Simulation summary

Ag2HgSiSSe3 (space group Cm) was studied in PBEsol+D3(BJ) (remark: doubtful: it includes the strain energy of another functional's geometry), where its E_form equals -0.19 eV atom⁻¹.

SrCuBiF (space group P4/nmm) was studied in PBEsol, where its E_form equals -1.60 eV atom⁻¹.

Within r2SCAN, Ag2HgSnSe3S (space group Cm) is found to have an E_form of -0.30 eV atom⁻¹.

Zn2PSe4 (space group I-42m) was studied in PBEsol, where its E_form equals -0.27 eV atom⁻¹.

V3Fe2Al2 (space group R-3m) was studied in r2SCAN, where its E_form equals -0.24 eV atom⁻¹.

Within r2SCAN, Ca5GaAl2 (space group I4/mcm) is found to have an E_form of -0.26 eV atom⁻¹.

Y5Zr2N6F2 (space group R-3m) was studied in r2SCAN, where its E_form equals -2.35 eV atom⁻¹.

LaAsTe (space group P4/nmm) was studied in r2SCAN, where its E_form equals -1.43 eV atom⁻¹.

FeTe2O5Br (space group P21/c) was studied in LAK, where its E_form equals -1.25 eV atom⁻¹.

Within r2SCAN, NbWMoCo5 (space group Amm2) (remark: doubtful) is found to have an E_form of 0.14 eV atom⁻¹.

Within r2SCAN, K3Na2ZnF9 (space group P-3m1) is found to have an E_form of -2.52 eV atom⁻¹.

Within r2SCAN, Pd2HfO5 (space group P21) is found to have an E_form of -1.64 eV atom⁻¹.

Within PET-MAD-S 1.6 (machine-learned potential), RbKNaSb (space group P63mc) is found to have an E_form of -0.58 eV atom⁻¹.

Sn3Ge3S2Se2Te2 (space group Pmm2) (1 + 1 superlattice) was studied in HSE06, where its E_form equals -0.18 eV atom⁻¹.

Ni6SnSb (space group P-3m1) (2 + 2 superlattice) was studied in r2SCAN-L (remark: doubtful: it includes the strain energy of another functional's geometry), where its E_form equals -0.12 eV atom⁻¹.

Zn2PN3 (space group Cmc21) was studied in r2SCAN, where its E_form equals -0.55 eV atom⁻¹.

Within PBEsol, BaAuZn2Ge (space group I4mm) is found to have an E_form of -0.47 eV atom⁻¹.

Pt3In2 (space group Pnma) was studied in r2SCAN, where its E_form equals -0.55 eV atom⁻¹.

Within rev-vdW-DF2, TiSe5 (space group Cmcm) is found to have an E_form of -0.58 eV atom⁻¹.

Within r2SCAN, Ho3Pt2Ga9 (space group Immm) is found to have an E_form of -0.76 eV atom⁻¹.

RaEuBr4 (space group C2/c) was studied in r2SCAN+rVV10, where its E_form equals -2.37 eV atom⁻¹.

CaCrCl6 (space group R-3) was studied in r2SCAN+rVV10, where its E_form equals -1.75 eV atom⁻¹.

HfNi5As (space group P4/mmm) was studied in r2SCAN, where its E_form equals -0.38 eV atom⁻¹.

V3WTi2C6 (space group P-3m1) was studied in HSE06, where its E_form equals -0.59 eV atom⁻¹.